Calculated properties

## MoTe₁₆Se₇O₅₆(101̄) (space group No. 8)
r²SCAN+rVV10 results
E_surf: 0.73 J/m2